r²SCAN run on Mn₂FePt₉ (P4/mmm) finished: Mn magnetic moment = 4.08 μ_B, Fe magnetic moment = 3.56 μ_B
r2SCAN+U+rVV10 run on NH4V(NH3)O(PO4) (P21) finished: V magnetic moment = 0.71 μ_B
r²SCAN run on Pb₂AuNpO₈ (C2/m) finished: Np magnetic moment = 0.91 μ_B
r²SCAN run on La₅ZnPb₃ (P6₃/mcm) finished: Zn magnetic moment = 0.11 μ_B, Pb magnetic moment = -0.06 μ_B
r²SCAN run on ZrCo₂ (P6₃/mmc) finished: Zr magnetic moment = -0.36 μ_B
r2SCAN+U run on Ag3FeCl2F6 (C2/m) finished: Fe magnetic moment = 4.02 μ_B, Cl magnetic moment = -0.22 μ_B
r2SCAN+rVV10 run on CaEuCl₄ (Cmmm) finished: Eu magnetic moment = 6.86 μ_B